Hole-type charge carriers in calcium platinum oxide (Ca2PtO4) (space group Pbam) was studied in HSE06 with spin–orbit coupling, where its 600 K Seebeck coefficient when doped to 1e+18 carriers per cubic centimeter equals 738 uV/K, its 600 K Seebeck coefficient when doped to 1e+19 carriers per cubic centimeter equals 540 uV/K, its 600 K Seebeck coefficient when doped to 1e+20 carriers per cubic centimeter equals 343 uV/K and its 600 K Seebeck coefficient when doped to 1e+21 carriers per cubic centimeter equals 157 uV/K. Within r2SCAN with spin–orbit coupling, holes in Sr(SCN)2 (space group C2/c) is found to have a 600 K Seebeck coefficient when doped to 1e+18 carriers per cubic centimeter of 745 uV/K, a 600 K Seebeck coefficient when doped to 1e+19 carriers per cubic centimeter of 547 uV/K, a 600 K Seebeck coefficient when doped to 1e+20 carriers per cubic centimeter of 350 uV/K and a 600 K Seebeck coefficient when doped to 1e+21 carriers per cubic centimeter of 159 uV/K. Electrons in Ti2GeO6 (space group P42/mnm) was studied in HSE06 with spin–orbit coupling, where its 600 K Seebeck coefficient when doped to 1e+18 carriers per cubic centimeter equals -652 uV/K, its 600 K Seebeck coefficient when doped to 1e+19 carriers per cubic centimeter equals -454 uV/K, its 600 K Seebeck coefficient when doped to 1e+20 carriers per cubic centimeter equals -260 uV/K and its 600 K Seebeck coefficient when doped to 1e+21 carriers per cubic centimeter equals -99 uV/K. Within HSE06 with spin–orbit coupling, n-type carriers in YAsTe (space group Pnma) is found to have a 600 K Seebeck coefficient when doped to 1e+18 carriers per cubic centimeter of -24 uV/K, a 600 K Seebeck coefficient when doped to 1e+19 carriers per cubic centimeter of -25 uV/K, a 600 K Seebeck coefficient when doped to 1e+20 carriers per cubic centimeter of -30 uV/K and a 600 K Seebeck coefficient when doped to 1e+21 carriers per cubic centimeter of -36 uV/K.